Calculated properties

## CuAg2PS4 [I-4, tetragonal]
derived from a search for surface states (r²SCAN) results
remark: may differ on a face or cut of like energy
surface-to-bulk band gap ratio (semilocal DFT): 100 %